When hafnon (hafnium(IV) silicate) is calculated with r²SCAN+SOC, the unit cell volume is 258.5 Å³ and the number of atoms in the cell is 24. We ran r2SCAN on KInCr2O8 (R-3) and found that its unit cell volume (hexagonal axes) is 515.5 Å³ and its number of atoms in the cell is 36. When CuBiAsCl (P3m1) is calculated with PBE+D3(BJ), the unit cell volume (4 atoms) is 106.8 Å³ and the volume per atom is 26.70 Å³. When Cd2Sn2P3Sb (C2) is calculated with PET-OMat-S (machine-learned potential), the unit cell volume is 455.9 Å³, the number of atoms in the cell is 16 and the volume per atom is 28.50 Å³. When CaRuO2Se (P4/mmm) is calculated with SevenNet-l3i5 (machine-learned potential), the unit cell volume (5 atoms) is 81.38 Å³ and the volume per atom is 16.28 Å³. When B2 ScRu (Pm-3m) is calculated with r2SCAN, the unit cell volume (Z = 1) is 32.56 Å³. When YbBiO4 (I41/amd) is calculated with PET-OMat-S (machine-learned potential), the unit cell volume (Z = 4) is 371.5 Å³. When Sr2CuO2I (R-3m) is calculated with WC, the unit cell volume (hexagonal axes, 18 atoms) is 421.0 Å³. We ran PBEsol on Chevrel Mo3Se4 and found that its unit cell volume (hexagonal axes, 42 atoms) is 868.1 Å³ and its volume per atom is 20.67 Å³. When CaAlGaSe4 (I-4) is calculated with r2SCAN, the unit cell volume is 376.4 Å³ and the number of atoms in the cell is 14. When Ti3AgN (P63/mmc) is calculated with MS2, the unit cell volume is 141.2 Å³ and the number of formula units Z is 2. We ran r2SCAN on K2PtBiAs (Amm2) and found that its unit cell volume (Z = 4) is 631.4 Å³. We ran r²SCAN+rVV10 on HgIn2Te2 (P21/m) and found that its unit cell volume is 301.5 Å³, its number of atoms in the cell is 10 and its volume per atom is 30.15 Å³. We ran r2SCAN on Rb3GdBr6 (C2) and found that its unit cell volume is 918.2 Å³, its number of formula units Z is 2 and its volume per atom is 45.91 Å³. We ran MACE-MPA-0 (machine-learned potential) on Sr2Pt2In (C2/c) and found that its unit cell volume (Z = 4) is 517.2 Å³. We ran TM on YAgGa2Al (I-4m2) and found that its unit cell volume (Z = 2) is 185.5 Å³ and its volume per atom is 18.55 Å³. We ran r2SCAN on CaPd6BAs (F-43m) and found that its unit cell volume (Z = 4) is 552.6 Å³. When ScZrN (P4/mmm) is calculated with r2SCAN, the unit cell volume is 138.8 Å³ and the number of formula units Z is 3. We ran HISS on AlYSn2 (I4/mmm) and found that its unit cell volume (8 atoms) is 186.7 Å³. We ran MS-PBEl on NaLiCdTiO4 (I-4) and found that its unit cell volume (16 atoms) is 221.6 Å³. When thallous molybdate (C2) is calculated with r2SCAN, the unit cell volume is 546.3 Å³ and the number of atoms in the cell is 28. We ran LDA on BaSrGe (F-43m) and found that its unit cell volume is 448.8 Å³ and its number of atoms in the cell is 12. When BaPd5 (P6/mmm) is calculated with PBE, the unit cell volume (Z = 1) is 118.9 Å³. We ran CHGNet 0.3.0 (machine-learned potential) on GdO (R3m) and found that its unit cell volume (hexagonal axes, Z = 3) is 116.3 Å³. We ran PBEsol on Ca3Mg3In2 (P-62m) and found that its unit cell volume (Z = 1) is 227.8 Å³. When Ga4Sb3As (Cm) is calculated with MACE-MPA-0 (machine-learned potential), the unit cell volume is 452.3 Å³ and the number of atoms in the cell is 16. When arsenious oxide (P42/mbc) is calculated with PBE, the unit cell volume (Z = 4) is 275.8 Å³. We ran r²SCAN+rVV10 on PrSeF (P4/nmm) and found that its unit cell volume (6 atoms) is 118.3 Å³ and its volume per atom is 19.72 Å³. When AuCuSb2 (P-3m1) is calculated with PBE, the unit cell volume is 90.12 Å³ and the number of atoms in the cell is 4. We ran LDA on Sr2PdTeO6 (C2/m) and found that its unit cell volume (Z = 2) is 266.2 Å³ and its volume per atom is 13.31 Å³. We ran PBEsol on Ta2WRu (Fm-3m) and found that its unit cell volume (Z = 4) is 255.6 Å³. When SrPdIn2 (Cmcm) is calculated with r2SCAN, the unit cell volume (Z = 4) is 395.4 Å³.